Within PBE, PtPdGeSi [P21/m] is found to have a volume of the unit cell (8 atoms) of 128.2 Å³ and a volume per atom of 16.03 Å³. Within r²SCAN+D3(BJ), InAlCl6 [C2] is found to have a volume of the unit cell (16 atoms) of 391.3 Å³ and a volume per atom of 24.46 Å³. Within r2SCAN, NiO2 [Pnma] is found to have a volume of the unit cell of 107.6 Å³, a number of atoms in the cell of 12 and a volume per atom of 8.970 Å³. TiPdNiSn [F-43m] was studied in M06-SX, where its volume of the unit cell equals 244.0 Å³ and its number of formula units Z equals 4. Within r²SCAN+rVV10, FeCN3H6S2 [P21/c] is found to have a volume of the unit cell (Z = 4) of 602.7 Å³. SiGe [P3m1] was studied in optB88-vdW, where its volume of the unit cell equals 177.1 Å³ and its number of formula units Z equals 4. Within SevenNet-l3i5 (machine-learned potential), InGa4P3Sb2 [R3m] is found to have a volume of the unit cell (hexagonal axes) of 753.2 Å³, a number of atoms in the cell of 30 and a volume per atom of 25.11 Å³. Within r²SCAN+rVV10, La3ScO [Pm-3m] is found to have a volume of the unit cell of 132.8 Å³, a number of formula units Z of 1 and a volume per atom of 26.56 Å³. K2NaTaO8 [I-42m] was studied in optB88-vdW+U, where its volume of the unit cell (Z = 2) equals 335.3 Å³. Within r2SCAN, Cu2ZnSiTe4 [I-4] is found to have a volume of the unit cell (16 atoms) of 425.6 Å³. rock-salt ZnO [Fm-3m] was studied in PBE+U, where its volume of the unit cell (8 atoms) equals 80.55 Å³. Within LDA, CdGa2Te4 [R-3m] is found to have a volume of the unit cell (hexagonal axes, 21 atoms) of 637.5 Å³.